Simulation summary

compound	space group	method	cell volume [Å³]	number of formula units Z	volume per atom [Å³]
tetragonal SrCu9In2	P4/mbm	r2SCAN	360.0	2	15.00